Calculated properties

Experiment gives unstrained BN (cubic, F-43m) an electron mobility of 200 cm²/(V s) (300 K) and a hole mobility of 500 cm²/(V s) (300 K). Within PBEsol on HSE06 bands+SOC, wurtzite BN (-0.8% biaxial strain in the (11-20) plane) is found to have an electron mobility at 300 K (mean over directions) of 2993 cm²/(V s), an electron mobility at 300 K (in the strained plane, on average) of 3189 cm²/(V s), an electron mobility at 300 K (normal to the strained plane) of 2601 cm²/(V s), a hole mobility at 300 K (mean over directions) of 752.9 cm²/(V s), a hole mobility at 300 K (in the strained plane, on average) of 858.0 cm²/(V s) and a hole mobility at 300 K (normal to the strained plane) of 542.7 cm²/(V s).